{"compound": "tetragonal Ca₂Ag₄ZnAl₃", "space_group": "P-4m2, #115", "system": "gold dopant on a silver site (Au(Ag)) (site 3 of 3), 1 in 16", "method": "HSE12s", "electronic DOS in a window of about ±0.4 eV centered on the Fermi energy [states/eV per atom]": 0.442}